Simulation summary

* orthorhombic Cs3PdF5 (space group Pnma, orthorhombic): the Bethe-Salpeter equation (on r2SCAN's bands) BSE binding energy of the lowest singlet exciton 4.246 eV, energy of the first non-dark singlet exciton relative to the lowest singlet 3055 meV, E(S_1) − E(T_1) 566.5 meV
* orthorhombic K2LiAuS2 (space group Cccm, orthorhombic), gap: G0W0: the Bethe-Salpeter equation (on r2SCAN's bands) BSE binding energy of the lowest singlet exciton 0.942 eV, energy separation from S_1 to the first bright excitonic state 469 meV, energy of the first non-dark singlet exciton relative to the lowest singlet 149 meV, total oscillator strength per unit volume of the lowest-energy bright exciton 2.03 per nm³, first bright exciton's oscillator strength in its most strongly absorbed polarisation 6.1 per nm³, E(S_1) − E(T_1) 152.4 meV
* cubic Si(CN2)2 (space group Pn-3m, cubic): the Bethe-Salpeter equation (on r2SCAN's bands) BSE binding energy of the lowest singlet exciton 2.242 eV, splitting between the lowest singlet exciton and the first bright exciton 815 meV, E(S_1) − E(T_1) 383.8 meV
* PbTa2O6 (space group P-31m): the Bethe-Salpeter equation (on r2SCAN's bands) BSE binding energy of the lowest singlet exciton 0.361 eV, E(S_1) − E(T_1) 31.8 meV
* Ca(OH)2 (space group R-3m): the Bethe-Salpeter equation (on r2SCAN's bands) BSE binding energy of the lowest singlet exciton 1.077 eV, energy separation from S_1 to the first bright excitonic state 0.000 meV, energy of the first non-dark singlet exciton relative to the lowest singlet 0.000 meV, total oscillator strength per unit volume of the lowest-energy bright exciton 4.51 per nm³, first bright exciton's oscillator strength in its most strongly absorbed polarisation 6.8 per nm³, E(S_1) − E(T_1) 228.9 meV
* α-PdCl2: the Bethe-Salpeter equation (on r2SCAN's bands) BSE binding energy of the lowest singlet exciton 1.278 eV, E(S_1) − E(T_1) 602.0 meV
* rhombohedral ordered K0.5Na0.5H (space group R-3m, rhombohedral): the Bethe-Salpeter equation (on r2SCAN's bands) BSE binding energy of the lowest singlet exciton 1.106 eV, energy separation from S_1 to the first bright excitonic state 0.000 meV, energy of the first non-dark singlet exciton relative to the lowest singlet 0.000 meV, total oscillator strength per unit volume of the lowest-energy bright exciton 11.23 per nm³, first bright exciton's oscillator strength in its most strongly absorbed polarisation 16.8 per nm³, E(S_1) − E(T_1) 387.0 meV
* tetragonal Na2Li4S3 (space group I4/mmm, tetragonal): the Bethe-Salpeter equation (on r2SCAN's bands) BSE binding energy of the lowest singlet exciton 0.515 eV, energy separation from S_1 to the first bright excitonic state 0.000 meV, energy of the first non-dark singlet exciton relative to the lowest singlet 0.000 meV, total oscillator strength per unit volume of the lowest-energy bright exciton 1.40 per nm³, first bright exciton's oscillator strength in its most strongly absorbed polarisation 2.1 per nm³
* RbScO2 (space group P63/mmc), gap: G0W0: the Bethe-Salpeter equation (on r2SCAN's bands) BSE binding energy of the lowest singlet exciton 0.749 eV, energy separation from S_1 to the first bright excitonic state 50 meV, energy of the first non-dark singlet exciton relative to the lowest singlet 50 meV, total oscillator strength per unit volume of the lowest-energy bright exciton 1.41 per nm³, first bright exciton's oscillator strength in its most strongly absorbed polarisation 2.1 per nm³, E(S_1) − E(T_1) 169.5 meV
* Rb3YCl6 (space group P21/c): the Bethe-Salpeter equation (on r2SCAN's bands) BSE binding energy of the lowest singlet exciton 2.286 eV, energy separation from S_1 to the first bright excitonic state 358 meV, energy of the first non-dark singlet exciton relative to the lowest singlet 227 meV, E(S_1) − E(T_1) 171.4 meV
* rhombohedral ScOCl (space group R-3m, rhombohedral): the Bethe-Salpeter equation (on r2SCAN's bands) BSE binding energy of the lowest singlet exciton 1.021 eV, energy separation from S_1 to the first bright excitonic state 0.000 meV, energy of the first non-dark singlet exciton relative to the lowest singlet 0.000 meV, total oscillator strength per unit volume of the lowest-energy bright exciton 0.73 per nm³, first bright exciton's oscillator strength in its most strongly absorbed polarisation 1.1 per nm³, E(S_1) − E(T_1) 28.3 meV
* orthorhombic RbKS (space group Pnma, orthorhombic): the Bethe-Salpeter equation (on r2SCAN's bands) BSE binding energy of the lowest singlet exciton 0.443 eV, energy separation from S_1 to the first bright excitonic state 59 meV, total oscillator strength per unit volume of the lowest-energy bright exciton 0.85 per nm³, first bright exciton's oscillator strength in its most strongly absorbed polarisation 2.6 per nm³
* orthorhombic NbOBr3 (space group Imm2, orthorhombic): the Bethe-Salpeter equation (on r2SCAN's bands) BSE binding energy of the lowest singlet exciton 1.039 eV, energy separation from S_1 to the first bright excitonic state 208 meV, total oscillator strength per unit volume of the lowest-energy bright exciton 0.61 per nm³, first bright exciton's oscillator strength in its most strongly absorbed polarisation 1.8 per nm³, E(S_1) − E(T_1) 450.9 meV
* triclinic SbAsO2F2 (space group P-1, triclinic): the Bethe-Salpeter equation (on r2SCAN's bands) BSE binding energy of the lowest singlet exciton 0.782 eV, energy separation from S_1 to the first bright excitonic state 35 meV, total oscillator strength per unit volume of the lowest-energy bright exciton 3.25 per nm³, first bright exciton's oscillator strength in its most strongly absorbed polarisation 9.8 per nm³, E(S_1) − E(T_1) 626.3 meV
* monoclinic Si2SBr2 (space group C2/m, monoclinic): the Bethe-Salpeter equation (on r2SCAN's bands) BSE binding energy of the lowest singlet exciton 0.547 eV, energy separation from S_1 to the first bright excitonic state 0.000 meV, energy of the first non-dark singlet exciton relative to the lowest singlet 0.000 meV, total oscillator strength per unit volume of the lowest-energy bright exciton 0.80 per nm³, first bright exciton's oscillator strength in its most strongly absorbed polarisation 2.4 per nm³, E(S_1) − E(T_1) 70.3 meV
* tetragonal Li2BaGeS4 (space group I-42m, tetragonal): the Bethe-Salpeter equation (on r2SCAN's bands) BSE binding energy of the lowest singlet exciton 0.256 eV
* monoclinic K2In2Al3F13 (space group C2/m, monoclinic): the Bethe-Salpeter equation (on r2SCAN's bands) BSE binding energy of the lowest singlet exciton 0.807 eV, energy separation from S_1 to the first bright excitonic state 0.000 meV, energy of the first non-dark singlet exciton relative to the lowest singlet 0.000 meV, total oscillator strength per unit volume of the lowest-energy bright exciton 3.04 per nm³, first bright exciton's oscillator strength in its most strongly absorbed polarisation 9.1 per nm³, E(S_1) − E(T_1) 499.7 meV
* tetragonal Li2CaGeO4 (space group I-42m, tetragonal), gap: G0W0: the Bethe-Salpeter equation (on r2SCAN's bands) BSE binding energy of the lowest singlet exciton 0.669 eV, energy separation from S_1 to the first bright excitonic state 0.000 meV, energy of the first non-dark singlet exciton relative to the lowest singlet 0.000 meV, total oscillator strength per unit volume of the lowest-energy bright exciton 3.28 per nm³, first bright exciton's oscillator strength in its most strongly absorbed polarisation 9.8 per nm³, E(S_1) − E(T_1) 354.6 meV
* K3GaBr4 (space group Pm-3m): the Bethe-Salpeter equation (on r2SCAN's bands) BSE binding energy of the lowest singlet exciton 0.424 eV, energy separation from S_1 to the first bright excitonic state 0.000 meV, energy of the first non-dark singlet exciton relative to the lowest singlet 0.000 meV, total oscillator strength per unit volume of the lowest-energy bright exciton 3.26 per nm³, first bright exciton's oscillator strength in its most strongly absorbed polarisation 3.3 per nm³, E(S_1) − E(T_1) 386.3 meV
* beta-ZnMoO4: the Bethe-Salpeter equation (on r2SCAN's bands) BSE binding energy of the lowest singlet exciton 0.398 eV, energy separation from S_1 to the first bright excitonic state 0.000 meV, total oscillator strength per unit volume of the lowest-energy bright exciton 0.51 per nm³, first bright exciton's oscillator strength in its most strongly absorbed polarisation 1.5 per nm³, E(S_1) − E(T_1) 105.3 meV
* tetragonal KAlO2 (space group P41212, tetragonal), gap: G0W0: the Bethe-Salpeter equation (on r2SCAN's bands) BSE binding energy of the lowest singlet exciton 0.842 eV, energy of the first non-dark singlet exciton relative to the lowest singlet 150 meV, E(S_1) − E(T_1) 112.8 meV
* monoclinic Sr3BiO3I3 (space group P21/m, monoclinic), gap: HSE06: the Bethe-Salpeter equation (on r2SCAN's bands) BSE binding energy of the lowest singlet exciton 0.891 eV, energy separation from S_1 to the first bright excitonic state 6 meV, total oscillator strength per unit volume of the lowest-energy bright exciton 1.12 per nm³, first bright exciton's oscillator strength in its most strongly absorbed polarisation 3.4 per nm³, E(S_1) − E(T_1) 548.2 meV
* Na5(CN2)2(N3) (space group I4/mmm): the Bethe-Salpeter equation (on r2SCAN's bands) BSE binding energy of the lowest singlet exciton 1.639 eV, energy separation from S_1 to the first bright excitonic state 1018 meV, total oscillator strength per unit volume of the lowest-energy bright exciton 1.63 per nm³, first bright exciton's oscillator strength in its most strongly absorbed polarisation 2.4 per nm³, E(S_1) − E(T_1) 1117.6 meV
* tetragonal Cs2HF (space group P4/mmm, tetragonal): the Bethe-Salpeter equation (on r2SCAN's bands) BSE binding energy of the lowest singlet exciton 0.585 eV, energy separation from S_1 to the first bright excitonic state 0.000 meV, total oscillator strength per unit volume of the lowest-energy bright exciton 0.73 per nm³, first bright exciton's oscillator strength in its most strongly absorbed polarisation 2.2 per nm³, E(S_1) − E(T_1) 581.3 meV
* trigonal Sn2(BO3)Cl (space group P321, trigonal), gap: G0W0: the Bethe-Salpeter equation (on r2SCAN's bands) BSE binding energy of the lowest singlet exciton 0.455 eV, energy separation from S_1 to the first bright excitonic state 0.000 meV, total oscillator strength per unit volume of the lowest-energy bright exciton 5.12 per nm³, first bright exciton's oscillator strength in its most strongly absorbed polarisation 7.7 per nm³, E(S_1) − E(T_1) 403.2 meV
* rhombohedral AgMgF3 (space group R-3, rhombohedral): the Bethe-Salpeter equation (on r2SCAN's bands) BSE binding energy of the lowest singlet exciton 1.696 eV, energy separation from S_1 to the first bright excitonic state 1482 meV, total oscillator strength per unit volume of the lowest-energy bright exciton 0.12 per nm³, E(S_1) − E(T_1) 412.4 meV
* tetragonal Li2WO4 (space group I-42d, tetragonal), gap: G0W0: the Bethe-Salpeter equation (on r2SCAN's bands) BSE binding energy of the lowest singlet exciton 2.672 eV, energy separation from S_1 to the first bright excitonic state 298 meV, total oscillator strength per unit volume of the lowest-energy bright exciton 0.26 per nm³, first bright exciton's oscillator strength in its most strongly absorbed polarisation 0.8 per nm³, E(S_1) − E(T_1) 517.7 meV
* zavaritskite (BiOF): the Bethe-Salpeter equation (on r2SCAN's bands) BSE binding energy of the lowest singlet exciton 0.285 eV, energy separation from S_1 to the first bright excitonic state 241 meV, E(S_1) − E(T_1) 52.3 meV
* rhombohedral PbSnF4 (space group R-3m, rhombohedral): the Bethe-Salpeter equation (on r2SCAN's bands) BSE binding energy of the lowest singlet exciton 0.610 eV, energy separation from S_1 to the first bright excitonic state 0.000 meV, total oscillator strength per unit volume of the lowest-energy bright exciton 3.40 per nm³, first bright exciton's oscillator strength in its most strongly absorbed polarisation 5.1 per nm³, E(S_1) − E(T_1) 743.3 meV
* rhombohedral K2Al2As2O7 (space group R-3m, rhombohedral), gap: G0W0: the Bethe-Salpeter equation (on r2SCAN's bands) BSE binding energy of the lowest singlet exciton 1.611 eV, energy separation from S_1 to the first bright excitonic state 0.000 meV, energy of the first non-dark singlet exciton relative to the lowest singlet 0.000 meV, total oscillator strength per unit volume of the lowest-energy bright exciton 4.17 per nm³, first bright exciton's oscillator strength in its most strongly absorbed polarisation 6.3 per nm³, E(S_1) − E(T_1) 1092.8 meV
* triclinic TlInSi2Se6 (space group P1, triclinic), gap: HSE06: the Bethe-Salpeter equation (on r2SCAN's bands) BSE binding energy of the lowest singlet exciton 0.287 eV, energy separation from S_1 to the first bright excitonic state 0.000 meV, energy of the first non-dark singlet exciton relative to the lowest singlet 0.000 meV, E(S_1) − E(T_1) 91.6 meV
* rhombohedral ordered Rb0.5K0.5H (space group R-3m, rhombohedral): the Bethe-Salpeter equation (on r2SCAN's bands) BSE binding energy of the lowest singlet exciton 0.940 eV, energy separation from S_1 to the first bright excitonic state 0.000 meV, energy of the first non-dark singlet exciton relative to the lowest singlet 0.000 meV, E(S_1) − E(T_1) 382.6 meV